## MnSi₂(101) surface (P4/mmm), outermost layer Si, subsurface Mn
r2SCAN results
surface energy σ: 1.63 J/m^2

## Al5O6(BO3) (Cmc21)
r2SCAN results
remark: signs depend on the cell's orientation
electro-optical coefficient r23: -0.46 pm/V
electro-optical coefficient r13: 0.31 pm/V
electro-optical coefficient r51: 0.30 pm/V
electro-optical coefficient r42: -0.18 pm/V
electro-optical coefficient r33: 0.03 pm/V

## ordered Ta₁.₅Nb₀.₅Ni (Fmm2)
PET-OMat-S (machine-learned potential) results
lowest zone-center optical phonon frequency (negative if imaginary): 94.81 cm^-1

## SrCaSn2 (P4/mmm), 119Sn Mössbauer spectrum
r2SCAN results
Sn isomer shift δ (vs. CaSnO₃ or SnO₂): 2.23 mm/s
quadrupole splitting ΔE_Q of Sn: 2.15 mm/s
EFG V_zz (Sn): -25.9 ×10²¹ V/m²
EFG asymmetry parameter η at the Sn site: 0.09

## Nb₆VRu₅ (Cmmm)
r2SCAN results
real dielectric function ε_1(633 nm): 4.1
imaginary part of the dielectric function at 633 nm: 37

## Ag₂CdZn₃Ga₂S₈ (P1)
GW (G0W0 from r2SCAN) results
calculated band gap E_g: 2.88 eV

## Pb₂HgS₃ (C2/m)
r2SCAN+rVV10 results
normalized first moment of the occupied S 3p projected density of states about the VBM: -2.51 eV

## Hf9W4S (P63/mmc)
r2SCAN results
EFG V_zz (S): -2.65 ×10²¹ V/m²
EFG asymmetry parameter η at the S site: 0.00
absolute value of eQV_zz/h at the sulfur nucleus: 4.44 MHz
highest zero-field quadrupole resonance frequency of the S nuclei: 2.22 MHz

## Ru₂PdPt₉ (P4/mmm)
r2SCAN results
Ru 4d contribution to N(E_F) in states per eV per Ru atom: 1.17
Pd 4d contribution to N(E_F) in states per eV per Pd atom: 1.14
Pt 5d contribution to N(E_F) in states per eV per Pt atom: 1.15

## MnPdGe₂ (C2/m)
r2SCAN results
remark: the magnetic order is undecided
magnetic moment per atom: 0.81 μB/atom

## Pb₈Zn(BO₃)₆ (R-3), CB electrons
HSE06 + spin-orbit coupling results
maximum PF/τ at 300 K: 12 ×10¹⁰ W/(m K² s)
maximum PF/τ at 600 K: 14 ×10¹⁰ W/(m K² s)
maximum PF/τ at 900 K: 15 ×10¹⁰ W/(m K² s)

## TlAu₂GaS₄ (I-4)
r2SCAN with spin-orbit coupling results
signed inversion gap at the r2SCAN level (positive if normal, negative if inverted): -0.54 eV

## Sr₆Ag₃Al₂Sn (C2)
MACE-MPA-0 (machine-learned potential) results
cell volume per atom: 33.5 Å3/atom

## U₈NbMo₂Tc(011) surface (Pmmm)
r2SCAN+rVV10 results
surface energy σ: 2.53 J/m^2

## monolayer BiOBr on TiN(100)
r2SCAN+rVV10 results
ideal work of separation (unrelaxed): 0.556 J/m^2
interface distance d: 3.07 Å
WF of the contact: 2.81 eV
VL shift on addition of the two-dimensional layer: 1.30 eV

## K₂GaF₅ (P4/mmm)
r2SCAN+D3(BJ)-ATM results
lowest zone-center optical phonon frequency (negative if imaginary): 81.61 cm^-1
direction-averaged optical dielectric constant: 1.892
mean long-wavelength refractive index: 1.375
optical birefringence (extraordinary minus ordinary): 0.027